Computed values

trigonal ZnO (P3m1, No. 156); r2SCAN (remark: signs depend on the cell's orientation); ionic contribution to the clamped EO tensor element r33: 0.56 pm/V; ionic contribution to the clamped EO tensor element r13: -0.05 pm/V; ionic contribution to the clamped EO tensor element r51: -0.19 pm/V; ionic contribution to the clamped EO tensor element r22: -0.13 pm/V
Ca4Al2Si2O11 (C2); r2SCAN (remark: signs depend on the cell's orientation); ionic contribution to the clamped EO tensor element r32: 1.04 pm/V; ionic contribution to the clamped EO tensor element r43: 0.61 pm/V; ionic contribution to the clamped EO tensor element r12: -0.31 pm/V; ionic contribution to the clamped EO tensor element r61: -0.19 pm/V; ionic contribution to the clamped EO tensor element r52: -0.25 pm/V; ionic contribution to the clamped EO tensor element r22: -0.12 pm/V